Calculated properties

According to PBEsol, InAlPBi (space group P3m1) (remark: without LO-TO splitting) has a top optical phonon of 398 cm-1.